Formula  Symmetry  Case  Method  Donor level below the CBM (HSE06) [eV]  Acceptor transition level of the defect above the valence band maximum (HSE06) [eV]  Distance of the deepest charge transition level from the closer band edge, calculated with HSE06 [eV]
cubic ordered Ga₀.₇₅Al₀.₂₅P  P4̄3m  substitutional Hf on the Al site  the study of a defect in HSE06 (with r2SCAN's lattice and size correction)  0.59  2.26  0.59